DFT results

formula; symmetry; theory; electron effective mass [m_e]
C11H16ClNO2; P-1; r²SCAN+rVV10; 38.00